orthorhombic barium orthosilicate
functional: r²SCAN
wavenumber of the most intense Raman band: 823 cm⁻¹
area fraction of the most intense Raman line in per cent: 21
Raman scattering efficiency of the most intense mode: 32 ×10⁻⁹ per cm per sr
total Raman scattering efficiency S: 150 ×10⁻⁹ per cm per sr
average electronic dielectric constant: 3.35

Ag6TaVS8 (P-4m2)
functional: r2SCAN+rVV10 and r2SCAN
wavenumber of the most intense Raman band: 361 cm⁻¹
area fraction of the most intense Raman line in per cent: 22
Raman scattering efficiency of the most intense mode: 820 ×10⁻⁹ per cm per sr
total Raman scattering efficiency S: 3700 ×10⁻⁹ per cm per sr
average electronic dielectric constant: 4.99

rhombohedral CaLaNS (R3m)
functional: r²SCAN
wavenumber of the most intense Raman band: 256 cm⁻¹
area fraction of the most intense Raman line in per cent: 31
Raman scattering efficiency of the most intense mode: 220 ×10⁻⁹ per cm per sr
total Raman scattering efficiency S: 730 ×10⁻⁹ per cm per sr
average electronic dielectric constant: 6.18

stephanite (Ag₅SbS₄)
functional: r²SCAN
wavenumber of the most intense Raman band: 335 cm⁻¹
area fraction of the most intense Raman line in per cent: 45
Raman scattering efficiency of the most intense mode: 7300 ×10⁻⁹ per cm per sr
total Raman scattering efficiency S: 16000 ×10⁻⁹ per cm per sr
average electronic dielectric constant: 8.71

cubic Laves phase YCo₂ (Fd3̄m)
functional: r²SCAN
wavenumber of the most intense Raman band: 177 cm⁻¹

cubic Ca₄Ta₆O₁₉ (I23)
functional: r²SCAN
wavenumber of the most intense Raman band: 649 cm⁻¹
area fraction of the most intense Raman line in per cent: 26
Raman scattering efficiency of the most intense mode: 160 ×10⁻⁹ per cm per sr
total Raman scattering efficiency S: 640 ×10⁻⁹ per cm per sr
average electronic dielectric constant: 4.09

monoclinic BaBe(PO₄)F (Cc)
functional: r²SCAN
wavenumber of the most intense Raman band: 986 cm⁻¹
area fraction of the most intense Raman line in per cent: 34
Raman scattering efficiency of the most intense mode: 33 ×10⁻⁹ per cm per sr
total Raman scattering efficiency S: 99 ×10⁻⁹ per cm per sr
average electronic dielectric constant: 2.71

monoclinic AgZnGaS₃ (Cm)
functional: r²SCAN
wavenumber of the most intense Raman band: 240 cm⁻¹
area fraction of the most intense Raman line in per cent: 25
Raman scattering efficiency of the most intense mode: 590 ×10⁻⁹ per cm per sr
total Raman scattering efficiency S: 2300 ×10⁻⁹ per cm per sr
average electronic dielectric constant: 6.04

monoclinic Ga₂Se₂S (Cc)
functional: r²SCAN
wavenumber of the most intense Raman band: 170 cm⁻¹
area fraction of the most intense Raman line in per cent: 45
Raman scattering efficiency of the most intense mode: 2000 ×10⁻⁹ per cm per sr
total Raman scattering efficiency S: 4400 ×10⁻⁹ per cm per sr
average electronic dielectric constant: 6.25

orthorhombic HgCdAsBr (Pmma)
functional: r2SCAN+rVV10 and r2SCAN
wavenumber of the most intense Raman band: 176 cm⁻¹
area fraction of the most intense Raman line in per cent: 33
Raman scattering efficiency of the most intense mode: 1400 ×10⁻⁹ per cm per sr
total Raman scattering efficiency S: 4200 ×10⁻⁹ per cm per sr
average electronic dielectric constant: 6.27

rhombohedral AlNb₃(PO₄)₆ (R3)
functional: r²SCAN
wavenumber of the most intense Raman band: 1325 cm⁻¹
area fraction of the most intense Raman line in per cent: 20
Raman scattering efficiency of the most intense mode: 170 ×10⁻⁹ per cm per sr
total Raman scattering efficiency S: 820 ×10⁻⁹ per cm per sr
average electronic dielectric constant: 3.23

monoclinic Ba₂Cu₂O₃ (C2/m)
functional: r²SCAN
wavenumber of the most intense Raman band: 252 cm⁻¹
area fraction of the most intense Raman line in per cent: 45
Raman scattering efficiency of the most intense mode: 390 ×10⁻⁹ per cm per sr
total Raman scattering efficiency S: 870 ×10⁻⁹ per cm per sr
average electronic dielectric constant: 4.21